Task: estimate the r2SCAN result for Sc3Si (P42/n).
Answer: occupation n_3d per Sc atom 1.8, scandium 3d band centre (filled states only, Fermi level at zero) -1.18 eV, occupation n_3p per Si atom 3.5 and silicon 3p band centre (filled states only, Fermi level at zero) -2.43 eV

Task: estimate the r2SCAN with HSE06 band edges result for a selenium self-interstitial (Seᵢ) in Mg₂GeSe₄ (Pnma) (under the most favorable growth conditions for the defect) (remark: further charges may be stable).
Answer: E_f(q = -2, E_F = E_VBM) 6.22 eV

Task: estimate the r2SCAN result for CaRhN (P4/mmm).
Answer: volume per atom 16.1 Å^3/atom

Task: estimate the r2SCAN with HSE06 band edges result for a zirconium self-interstitial (Zrᵢ) in orthorhombic ZWP (under the most favorable growth conditions for the defect) (remark: further charges may be stable).
Answer: formation energy with the Fermi level at midgap 2.41 eV

Task: estimate the r2SCAN result for aluminium vanadate (P2/c).
Answer: electron effective mass 2.01 m0

Task: estimate the r2SCAN result for MgHfPd₂Bi₂ (I-42d).
Answer: G 36.9 GPa, tensile modulus 98.2 GPa, Poisson's ratio 0.33, calculated density 10.3 g/cm3, bulk modulus under hydrostatic loading 95.6 GPa and A_U 0.13

Q: What does r2SCAN+rVV10 give for YInTe₃ (Ama2)?
A: The calculated density is 5.16 g/cm3, the decomposition energy (negative if stable) is 41 meV per atom and the energy of cohesion is 3.91 eV per atom.

Q: What does PBEsol give for Nb3TaMo4 (P4/mmm)?
A: The lowest zone-center optical phonon frequency (negative if imaginary) is 59.82 cm-1, the phonon resistivity ρ_ph perpendicular to c at room temperature is 4.301 micro-ohm cm, the c-axis electron-phonon resistivity at room temperature is 4.894 micro-ohm cm, the dimensionless electron–phonon coupling λ_el-ph is 0.276 and the electron mean free path at room temperature is 15.56 nm.